DFT results

Task: estimate the LDA result for Pb4CdHgS4Se2 (P1).
Answer: energy relative to the composition-weighted average of Pb2CdS2Se and Pb2HgS2Se in their Cm forms 0.514 meV per atom